Computed values

PBE+U gives V4Sr2O9F2 (space group C2/m) a total magnetic moment of 0.00 μB/formula unit.
DFT-r2SCAN predicts that Sc2MnCo2Sn (space group P-3m1) (remark: another spin order may be lower) has a net moment per formula unit of 4.91 μB.
DFT-PBE predicts that LaB12 (space group Fm-3m) has a net moment per formula unit of 0.00 μB.
DFT-HSE06 gives Ti2VSi2C5 (space group P3m1) (remark: another spin order may be lower) a M_tot per f.u. of 0.88 μ_B.
AM05 gives YbNaS2 (space group R-3m) (remark: in its own antiferromagnetic order) a magnetic moment of 0.00 μB/formula unit.
DFT-r2SCAN gives La2BC (space group Cmcm) a magnetic moment of 0.00 μB/formula unit.
DFT-r2SCAN predicts that In4TlHg6 (space group P4/mmm) has a total spin moment per formula unit of 0.00 μB.
DFT-PBEsol gives PdNi6Al (space group P4/mmm) a net moment of 2.37 μB/formula unit.
r2SCAN+rVV10 gives Ge3AsTe2 (space group R-3m) a magnetic moment per formula unit of 0.00 μB.
DFT-r2SCAN gives CaGe2As2 (space group R-3m) a magnetic moment of 0.00 μB per formula unit.
HSE12s gives Mn7CuN2 (space group P4/mmm) (remark: another spin order may be lower) a total magnetic moment of 27.11 μB per formula unit.
r2SCAN+D4 gives Zr3Te2 (space group I4/mmm) a total magnetic moment of 0.00 μB per formula unit.
r2SCAN+SOC predicts that Fe3Ge (space group Pm-3m) has a net magnetic moment of 7.84 μB/formula unit.
DFT-PBE predicts that NaClO3 (space group P213) has a total spin moment per formula unit of 0.00 μB.
DFT-PBE gives NiPtFeMn (space group Pmmm) (remark: not the ground state) a total magnetization of 5.61 μB per formula unit.
r2SCANh predicts that hexagonal Fe2P (remark: in its own antiferromagnetic order) has a total magnetic moment per formula unit of 0.00 μB.
DFT-r2SCAN predicts that PtSrP (space group P-6m2) has a net magnetic moment of 0.00 μB/formula unit.
r2SCAN+rVV10 gives Bi4TeS5 (space group C2/m) a total spin moment of 0.00 μB/formula unit.
DFT-r2SCAN gives Co5WTi4 (space group P4/mmm) (remark: doubtful) a total magnetization of 5.09 μB per formula unit.
DFT-r2SCAN predicts that Co2BaO6 (space group P-31m) (remark: another spin order may be lower) has a magnetic moment of 4.00 μB per formula unit.
PBE+U predicts that NiRb2CsF5 (space group P4/mbm) (remark: another spin order may be lower) has a magnetic moment of 2.00 μB/formula unit.
DFT-PBEsol gives MnPd3Ni4 (space group I4/mmm) (remark: another spin order may be lower) a magnetic moment of 6.84 μB/formula unit.
DFT-r2SCAN predicts that Al3Mn4W2C3 (space group C2/c) has a M_tot per f.u. of 0.00 μ_B.
r2SCAN+rVV10 gives LiBO2 (space group C2/c) a total spin moment per formula unit of 0.00 μB.